Calculated properties

CaB2C2 (space group I4/mcm)
functional: r2SCAN
net moment: 0.0 μB/atom

lead chromate (space group P2_1/c)
functional: r²SCAN shifted to the HSE06 gap
refractive index at 589 nm (perpendicular to the ab plane): 2.38
refractive index at 589 nm (along b): 2.41
refractive index at 589 nm (along a): 2.63
experimental value: refractive index 2.36 (crocoite, at 589 nm, anisotropic crystal)